First-principles data

1. Ba3PbTa2O9 in P-3m1, #164: r²SCAN ΔHf -2.97 eV atom⁻¹
2. Cu2As in P4/nmm, #129: r²SCAN ΔHf 0.01 eV atom⁻¹